NiSi64 (R-3m, #166) | r2SCAN meta-GGA | electron effective mass m* 0.39 mₑ
Ba8IrAg2Au (P2/m) | r2SCAN meta-GGA | bulk modulus K 16 GPa
Ti3Ga (I4/mmm) | r2SCAN meta-GGA | g(EF) 0.68 per eV per atom
trisodium trithioarsenite (P213, #198), As interstitial | r2SCAN with HSE06 band edges | N_unpaired (q = +1) 0.00 | N_unpaired (q = 0) 1 | N_unpaired (q = -1) 0.00
PZT 20/80 (Cmm2, #35), Pb on the Zr site, in the growth that favours it most | r2SCAN with HSE06 band edges | formation energy at the VBM for charge state -1 2.95 eV | formation energy at the VBM for charge state -2 4.59 eV
Sc2Ni2Zn (Immm, #71) | GGA-PBEsol | aggregate compressional wave velocity VP 5.493 km s⁻¹ | polycrystalline transverse sound velocity 2.771 km s⁻¹ | elastic Debye temperature θD 372.3 K
SrBe2N2 (I4/mcm, #140) | HSE06 hybrid DFT | high-frequency dielectric constant 4.49 | optical index n 2.12 | refractive index anisotropy (Δn) 0.015 | sub-bandgap reflectance 0.129 | high-frequency polarizability α∞ 7.60 Å³ per formula unit
Li3OCl (Pm-3m) | HSE06 hybrid DFT | volume per atom 11.4 Å3/atom
In3O4F (Cc, #9) | r2SCAN meta-GGA | elastic constant C11 189 GPa | elastic constant C12 107 GPa | elastic constant C13 110 GPa | elastic constant C22 247 GPa | elastic constant C23 95.5 GPa | elastic constant C33 205 GPa
La2PdTe (Cmcm) | r2SCAN+rVV10 | formation energy from the elements -1.25 eV per atom
ordered zinc-blende InGaAs2, Au(i) migration, q=+1 | r2SCAN meta-GGA | energy barrier for migration within the (0 0 1) plane 0.48 eV | upper-bound estimate of the three-dimensional migration energy barrier 0.52 eV
La2Pt3 (Immm) | r2SCAN meta-GGA | plasma energy ħω_p 4.24 eV | rms Fermi velocity ⟨v_F²⟩^(1/2) 5.47 ×10⁵ m/s | interconnect figure of merit ρλ 16.0 ×10⁻¹⁶ Ω m² | ħω_p,min 3.57 eV | largest intraband plasma frequency 4.73 eV | figure of merit ρλ along the optimal transport axis 13.0 ×10⁻¹⁶ Ω m²
tetragonal MnO2(110)/cubic CdSe(110) heterojunction | r2SCAN+rVV10 with HSE06 band edges | VBM of MnO2 relative to CdSe -1.10 eV | CBM of MnO2 relative to CdSe -0.72 eV
RbK(NO3)2 (C2/c, #15) | r2SCAN meta-GGA | root-mean-square displacement of Rb along one axis at 0 K 0.057 Å | root-mean-square displacement of K along one axis at 0 K 0.065 Å | root-mean-square displacement of N along one axis at 0 K 0.066 Å | root-mean-square displacement of O along one axis at 0 K 0.086 Å
potassium hydrogen phosphoramidate (P21/c, #14), n-type carriers | HSE06 + spin-orbit coupling | thermopower S with 1e+18 carriers/cm³ at 900 K -562 μV/K | thermopower S with 1e+19 carriers/cm³ at 900 K -365 μV/K | thermopower S with 1e+20 carriers/cm³ at 900 K -179 μV/K
Pd5Al (Pnma, #62) | r2SCAN meta-GGA | avg. Bader charge (Pd) -0.40 e | avg. Bader charge (Al) 2.00 e
molybdenite (moly disulfide) (P63/mmc, #194), at 600 K | r2SCAN+rVV10 | median mean free path of heat-carrying phonons 74 nm | median speed of heat-carrying phonons 3.7 km s⁻¹ | median lifetime of the phonons responsible for heat conduction 15 ps
PtInSn (F-43m) | r2SCAN meta-GGA | avg. Bader charge (Pt) -1.33 e | avg. Bader charge (In) 0.73 e | avg. Bader charge (Sn) 0.60 e
FeCo2B (Pnma, #62) | r2SCAN + spin-orbit coupling | orbital contribution to the Co magnetic moment with spins oriented along the c axis 0.052 μ_B | m_orb(Co) for M ∥ b 0.052 μ_B
sodium metagermanate (Cmc21, #36) | HSE06 hybrid DFT | BTE-calculated κ_latt in the direction of easiest heat flow at 300 K (DFT-HSE06) 5.16 W/m·K
VNCl4 (P-1, #2) | r2SCAN+U+rVV10 | first-neighbor distance r(N–Cl) 1.59 Å | first-neighbor distance r(V–N) 1.63 Å | first-neighbor distance r(V–Cl) 2.21 Å
Cs5PtO2Se (P4/mmm, #123) | r2SCAN+rVV10 | electron effective mass mn* (density of states) 6.0 mₑ | conduction-band effective DOS at 300 K 3.6e+20 per cm³ | gap to the next-higher conduction band in the same spin channel 0.35 eV | hole eff. mass 3.4 mₑ | DOS effective mass m*_DOS (holes) 3.9 mₑ | VB effective density of states at 300 K 2e+20 per cm³
PbHoCuSe3 (Pnma, #62) | r2SCAN meta-GGA | frequency of the highest phonon mode 202 1/cm | first moment of the normalized phonon density of states 110 1/cm | Debye temperature from the mean phonon frequency 211 K | width of the largest phonon bandgap 0 1/cm | E_ZPE 20.5 meV atom⁻¹ | cv at 298 K 0.216 J g⁻¹ K⁻¹
Cs2ZnGe3S8 (P21/c), on the r2SCAN+rVV10 structure | DD-r2SCANH with r2SCAN's spin-orbit coupling (remark: it relaxed far from the starting structure) | calculated band gap 3.99 eV [experiment: Cs2ZnGe3S8 (phase not stated): band gap 3.32 eV]
Zn5SeS4 (I-4m2, #119), at 300 K | r2SCAN meta-GGA | lattice heat conductivity 18 W/m·K | lattice contribution to thermal conductivity in the isotopically pure limit 19 W/m·K | κ_lat (grain size 100 nm) 6.6 W/m·K | lattice thermal diffusivity αL 9.7 mm²/s | constant-volume heat capacity 1.87 MJ/(m³ K) | heat-capacity-weighted anharmonic phonon linewidth as a percentage of frequency 1.6
MgAg4Sn (C2/m, #12) | r2SCAN meta-GGA | plasma energy ħω_p 6.37 eV | rms Fermi velocity ⟨v_F²⟩^(1/2) 10.8 ×10⁵ m/s | interconnect figure of merit ρλ 13.7 ×10⁻¹⁶ Ω m² | ħω_p,min 5.93 eV | largest intraband plasma frequency 6.71 eV | figure of merit ρλ along the optimal transport axis 12.8 ×10⁻¹⁶ Ω m²
Ga3GeO6 (Ia-3) | r2SCAN meta-GGA | lowest plasma energy ħω_p over all polarisations 2.11 eV | second-largest principal plasma energy ħω_p as a fraction of the largest 1 | solar absorptance αs (flat surface) 78 % | visible light transmission (VLT) at 10 nm film thickness 77 % | quasi-static Q_LSPR (−ε1/ε2) at 633 nm 0.00 | reflectivity at 633 nm 28 %
ScTiCu4Ga2 (P4/mmm) | r2SCAN meta-GGA | average Bader volume of Sc 10.3 Å3 | average Bader volume of Ti 10.2 Å3 | average Bader volume of Cu 14.7 Å3 | average Bader volume of Ga 15.5 Å3
LiMgPSe4 (I-4) | r2SCAN+rVV10 | calculated band gap 2.01 eV
LiCa2NpSe4 (P2/m) | r2SCAN+rVV10 | electron effective mass m* 0.25 mₑ
titanium aluminium carbide 312 MAX phase | r2SCAN, quasi-harmonic to first order | direction-averaged linear expansion coefficient αL(300 K) computed with the r2SCAN functional 6.49 10⁻⁶/K | linear thermal expansivity α averaged from 300 K to 1000 K using the r2SCAN meta-GGA 7.8 10⁻⁶/K | r2SCAN Grüneisen parameter γ at 300 K 1.30 | isochoric temperature derivative of pressure at 300 K from r2SCAN 3.17 MPa/K [experiment: linear thermal expansion coefficient 9 10⁻⁶/K (hexagonal, 293 to 1473 K)]
ZnScCrO4 (Imma), at 300 K | r2SCAN+U | third-order force as a percentage of the second-order force for classical thermal displacements 16 | percent of heat-carrying phonon scattering due to four-phonon processes 5 | percentage of κ_lat carried by phonon coherences 1